According to PET-OMAD-S (machine-learned potential), Cd3Lu4Ga [P4/mmm] has a unit cell volume of 182.0 Å³ and a number of formula units Z of 1. At the DFT (PBE) level, In2NP [R3m] shows a conventional cell volume (hexagonal axes) of 252.0 Å³ and a number of atoms in the cell of 12. At the DFT (PBEsol) level, cubic spinel cadmium indate shows a unit cell volume of 780.9 Å³ and a number of formula units Z of 8. At the r2SCAN meta-GGA level, Li3B2O4F [Ibam] shows a unit cell volume (Z = 4) of 358.8 Å³. According to r2SCAN+rVV10, K4Bi2O5 [P-1] has a volume of the conventional unit cell (Z = 2) of 442.0 Å³. According to HSE06 hybrid DFT, Na2CuVO4 [Pmn2_1] has a unit-cell volume of 217.6 Å³, a number of formula units Z of 2 and a volume per atom of 13.60 Å³. According to r2SCAN meta-GGA, CoRh8 [I4/mmm] has a conventional cell volume (18 atoms) of 242.8 Å³. At the r2SCAN meta-GGA level, EuAuSi [I41md] shows a cell volume of 273.5 Å³ and a number of formula units Z of 4. At the DFT (PBEsol) level, In4GaP5 [Imm2] shows a cell volume of 484.2 Å³ and a number of atoms in the cell of 20. According to HSE06 hybrid DFT, dolomite-type SrMgC2O6 has a unit cell volume (hexagonal axes) of 347.1 Å³, a number of atoms in the cell of 30 and a volume per atom of 11.57 Å³. At the r2SCAN meta-GGA level, CuSiO3 [Pmma] shows a volume of the conventional unit cell of 116.7 Å³, a number of atoms in the cell of 10 and a volume per atom of 11.67 Å³. At the DFT (PBE) level, LuNiSn [P-62m] shows a conventional cell volume of 174.0 Å³, a number of atoms in the cell of 9 and a volume per atom of 19.33 Å³. According to MACE-MPA-0 (machine-learned potential), TiIr3SiGe [P-6m2] has a volume of the conventional unit cell (Z = 1) of 86.02 Å³. At the HSE03 level, GdSnAl3 [I4mm] shows a cell volume (Z = 2) of 219.6 Å³. According to r2SCAN+rVV10, at 300 K with vibrations, chalcopyrite copper gallium telluride [I-42d] has a unit cell volume of 434.7 Å³ and a number of atoms in the cell of 16. According to PET-MAD-S 1.6 (machine-learned potential), Ba2V2O7 [C2/m] has a volume of the conventional unit cell (Z = 2) of 403.7 Å³. At the r2SCAN meta-GGA level, GaAl2As3 [I-4m2] shows a volume of the unit cell (12 atoms) of 274.0 Å³. According to PET-MAD-S 1.6 (machine-learned potential), Nb2Ru4CuAl3 [Amm2] has a conventional cell volume (20 atoms) of 287.5 Å³. At the rigid-ion Morse (force field) level, Ba2ZrTiO6 [P4/mmm] shows a cell volume of 137.7 Å³, a number of formula units Z of 1 and a volume per atom of 13.77 Å³. At the r2SCAN0+SOC level, Lu2Si2O7 [Fd-3m] shows a volume of the conventional unit cell of 847.8 Å³ and a number of formula units Z of 8. At the rev-vdW-DF2 level, chalcopyrite TlCuSe2 shows a cell volume V of 418.4 Å³ and a number of formula units Z of 4. According to r2SCAN+rVV10, PtMo2Se2Te4 [P-6m2] has a cell volume V (Z = 1) of 228.4 Å³. According to DFT (PBE), Sn4PbSTe4 [R3m] has a volume of the unit cell (hexagonal axes, Z = 3) of 956.3 Å³. At the DFT (PBEsol) level, CoGa3 [P4_2/mnm] shows a unit cell volume of 242.6 Å³ and a number of formula units Z of 4.